DFT results

With HSE06, we obtain for Cu2CdGeSe2S2 (space group C2) a formation energy from the elements of -0.50 eV/atom.

With r2SCAN with HSE06 band edges, we obtain for Ta vacancy in Ta2RuPtSn2 (space group I-42d) (in the growth that favours it most) a formation energy with the Fermi level at midgap of 2.86 eV.

Calculations on a cubic PrCd(100)/hexagonal AlN(10-10) junction, fit 4 with r2SCAN+rVV10 (remark: this method failed a lab check: work of separation) yield a work of separation of 2.08 J m⁻².

Calculations on neutral antisite Cu on the Ir sublattice (Cu_Ir) in rhombohedral MgSc4Ir2Cu (space group R-3m) (32-atom cell) with r2SCAN+SOC yield a mean density of states in a window of roughly ±0.4 eV centred on E_F of 0.610 states/eV per atom.

With LAK, we obtain for HfTi2Cr (space group Immm) (remark: doubtful: it includes the strain energy of another functional's geometry) a formation energy from the elements of 0.21 eV/atom.

Calculations on W2MoS4Te2 (space group Cm) (+2% uniaxial strain along [010], other dimensions held) with rev-vdW-DF2 yield a hole conductivity effective mass (directional harmonic mean) of 0.855 m0, an energy relative to the unstrained structure of 4.454 meV/atom and a stress along the uniaxial loading direction (positive for tension) of 3.562 GPa.

Calculations on CsIF6 (space group R-3) with PBEsol yield a Voigt–Reuss–Hill shear modulus of 5.51 GPa, an E_VRH of 13.66 GPa, a c11 of 19.18 GPa, a c12 of 4.33 GPa and a c13 of 2.83 GPa.

Calculations on BeZnCd4Te6 (space group Cm) with PET-OMAD-S (machine-learned potential) yield a K_0 of 44 GPa.

With r²SCAN, we obtain for tetragonal NiIr2Pt (space group P4mm) a mean net atomic charge of Ni from Bader analysis of 0.34 e, a mean net atomic charge of Ir from Bader analysis of -0.03 e and a mean net atomic charge of Pt from Bader analysis of -0.28 e.

With r²SCAN, we obtain for TaNbSn4 (space group I4/mcm) a tin 5p occupation number per atom of 2.6 and a normalized first moment of the occupied Sn 5p projected density of states about E_F of -2.94 eV.

With r2SCAN+rVV10 shifted to the HSE06 gap, we obtain for triclinic C30H32N2 (space group P-1) a direct absorption onset at α = 1 μm⁻¹ of 4.72 eV, a calculated absorption threshold measured from the band-gap energy of 0.14 eV, a direct absorption onset at α = 10 μm⁻¹ of 5.43 eV, an α at 589 nm (direct transitions only) of 0.00 per μm and a photovoltaic efficiency limit of a 0.5 μm film from direct optical transitions of 0.0 %.

With r2SCAN+U, we obtain for tetragonal Rh2WO6 (space group P4_2/mnm) a K_0 of 257 GPa.